Computed values

- CaAuZn2Sn [Fmm2]: hybrid DFT (HSE06) cell volume (20 atoms) 435.5 Å³
- Nb3WMo4 [P4/mmm]: DFT (PBEsol) cell volume 128.8 Å³, number of formula units Z 1
- Cu2CdSnSeSTe2 [Cm]: DFT (LDA) cell volume (Z = 2) 404.0 Å³
- Ti2NbCo6Ni3 [R3m]: DFT (r2SCAN) cell volume (hexagonal axes, Z = 3) 411.3 Å³, volume per atom 11.42 Å³
- Cu2SnCl6 [R-3]: DFT (LDA) cell volume (hexagonal axes) 556.4 Å³, number of atoms in the cell 27
- cubic antiperovskite rubidium auride oxide: DFT (PBEsol) cell volume (5 atoms) 163.5 Å³
- Ta3B4 [Immm]: hybrid DFT (HSE06) cell volume (14 atoms) 143.7 Å³, volume per atom 10.26 Å³
- AgIrF6 [C2/m]: DFT (r2SCAN) cell volume 240.5 Å³, number of atoms in the cell 16, volume per atom 15.03 Å³
- TaPdPt2 [Pmmn]: DFT (r2SCAN) cell volume 123.4 Å³, number of formula units Z 2
- ZrTiSi2 [Cmmm]: DFT (r2SCAN) cell volume 130.5 Å³, number of formula units Z 2, volume per atom 16.31 Å³
- Li5Nd3C2 [P4/mmm]: r2SCAN+rVV10 cell volume (Z = 1) 233.6 Å³
- GeSiO4 [F-43m]: MACE-MPA-0 (machine-learned potential) cell volume 460.4 Å³, number of formula units Z 4
- Sr3Ga2O6 [I4/mmm]: DFT (r2SCAN) cell volume 299.1 Å³, number of atoms in the cell 22
- Cu3Ag3Sn2 [P4mm]: PET-OMat-S (machine-learned potential) cell volume (Z = 1) 137.9 Å³
- HfZr2SiC4 [P3m1]: DFT (r2SCAN) cell volume 118.6 Å³, number of formula units Z 1
- gallium monosulfide [R-3m]: r2SCAN+rVV10 cell volume (hexagonal axes, 12 atoms) 259.0 Å³
- Co3Ni5Al4 [P3m1]: DFT (PBEsol) cell volume 133.8 Å³, number of formula units Z 1, volume per atom 11.15 Å³
- strontium aluminum tantalate [P4/mmm]: SevenNet-l3i5 (machine-learned potential) cell volume (10 atoms) 123.9 Å³, volume per atom 12.39 Å³
- TaNbRu2 [P4/mmm]: DFT (r2SCAN) cell volume 63.44 Å³, number of formula units Z 1, volume per atom 15.86 Å³
- YInGa2I6 [R3]: r2SCAN+rVV10 cell volume (hexagonal axes) 1226 Å³, number of formula units Z 3
- Ag2HgSiSSe3 [Cm]: MACE-MPA-0 (machine-learned potential) cell volume 416.3 Å³, number of formula units Z 2, volume per atom 26.02 Å³
- CsCl-type AlRu: DFT (LDA) cell volume 25.89 Å³, number of formula units Z 1, volume per atom 12.95 Å³
- barium digermanide [P6/mmm]: PET-OMat-S (machine-learned potential) cell volume 87.09 Å³, number of formula units Z 1
- WMoNi4 [Pmmm]: DFT (r2SCAN) cell volume 72.42 Å³, number of formula units Z 1
- RbLiTeF6 [P312]: HISS cell volume 162.6 Å³, number of formula units Z 1
- NaTlSb2S4 [C2/m]: PET-OMAD-S (machine-learned potential) cell volume 382.0 Å³, number of formula units Z 2
- Cs12O2Br5Cl3 [R32]: DFT (r2SCAN) cell volume (hexagonal axes) 2760 Å³, number of formula units Z 3
- AgTe [F-43m]: PET-MAD-S 1.6 (machine-learned potential) cell volume 244.9 Å³, number of atoms in the cell 8, volume per atom 30.61 Å³
- Pt3CoGeSi3 [Pm]: MACE-MPA-0 (machine-learned potential) cell volume (Z = 1) 117.8 Å³
- ordered ZrSi0.75Ge1.25 [Cm]: PET-MAD-S 1.6 (machine-learned potential) cell volume (24 atoms) 426.9 Å³
- Sr15PtTi16O48 [I4mm]: DFT (r2SCAN) cell volume 1934 Å³, number of formula units Z 2
- FeRh7 [Fm-3m]: DFT (r2SCAN) cell volume (Z = 4) 435.5 Å³